Computed values

We ran r2SCAN+rVV10 on Ag₃NbSe₂S₂ in No. 35 and found that its elastic stiffness constant C11 is 38.7 GPa, its elastic stiffness constant C12 is 26.6 GPa, its elastic stiffness constant C13 is 10.2 GPa, its elastic stiffness constant C22 is 42.5 GPa, its elastic stiffness constant C23 is 11.4 GPa and its elastic stiffness constant C33 is 55.3 GPa.
When BiScIn₂O₆ in No. 146 is calculated with DFT-r2SCAN, the elastic stiffness constant C15 is 7.3 GPa.